TaVS5 in #38 by PBEsol -> cell volume (Z = 2) 318.5 Å³, volume per atom 22.75 Å³
CeNi2GeP in I4mm by r2SCAN -> unit cell volume 154.7 Å³, number of formula units Z 2
AuTeI in #14 by r2SCAN+rVV10 -> unit cell volume 393.5 Å³, number of formula units Z 4
AgTeSe in #1 by r2SCAN+rVV10 -> volume of the unit cell (Z = 2) 179.5 Å³, volume per atom 29.92 Å³
NaCa4AlAs4 in #8 by HSE06 -> conventional cell volume 530.8 Å³, number of atoms in the cell 20, volume per atom 26.54 Å³
InBO3 in #146 by r2SCAN -> conventional cell volume (hexagonal axes, Z = 45) 2380 Å³, volume per atom 10.58 Å³
CrCo in #166 by MACE-MPA-0 (machine-learned potential) -> unit cell volume (hexagonal axes, 6 atoms) 65.04 Å³, volume per atom 10.84 Å³
Nb2TaSiGe5 in #5 by HSE06 -> unit cell volume (18 atoms) 282.5 Å³
Ni4AgAl5 in #123 by r2SCAN+rVV10 -> volume of the conventional unit cell 125.2 Å³, number of atoms in the cell 10
Mg13Ni4Sn in Immm by r2SCAN -> unit cell volume 685.8 Å³, number of formula units Z 2
BaSb2O4 in #12 by r2SCAN -> volume of the conventional unit cell 607.0 Å³, number of formula units Z 4
MoSeTe in #187 by PBE+D3(BJ) -> cell volume 130.9 Å³, number of formula units Z 2, volume per atom 21.82 Å³
C12H6Te6 in #15 by HSE06+D3(BJ) -> volume of the unit cell 1619 Å³, number of atoms in the cell 96, volume per atom 16.87 Å³
VWGe2Si2 in P4mm by revTPSS -> cell volume V 82.36 Å³, number of atoms in the cell 6, volume per atom 13.73 Å³
WAsBr in #62 by PBEsol -> volume of the conventional unit cell (Z = 4) 264.8 Å³, volume per atom 22.07 Å³
SbO(PO4) in #15 by r2SCAN+rVV10 -> conventional cell volume 344.1 Å³, number of atoms in the cell 28
CdF2 in #136 by r2SCAN -> unit cell volume 91.56 Å³, number of formula units Z 2
Mg2Cd2Te3Se in #5 by r2SCAN+rVV10 -> unit-cell volume 514.1 Å³, number of formula units Z 2
Sr2YO3 in #71 by r2SCAN -> unit cell volume (12 atoms) 189.0 Å³, volume per atom 15.75 Å³
Al2O3 in #12 by r2SCAN -> cell volume V 219.6 Å³, number of atoms in the cell 20
rock-salt PbTe in #225 by N12 -> unit cell volume (Z = 4) 273.1 Å³, volume per atom 34.14 Å³
Ba3SnNb2O9 in #164 by SevenNet-l3i5 (machine-learned potential) -> conventional cell volume (Z = 1) 241.9 Å³, volume per atom 16.12 Å³
Sc2TiS4Cl2 in I4/mmm by LDA -> unit cell volume 479.3 Å³, number of atoms in the cell 18
KMg2Zn2P3 in R-3m by r2SCAN -> unit-cell volume (hexagonal axes, 24 atoms) 518.6 Å³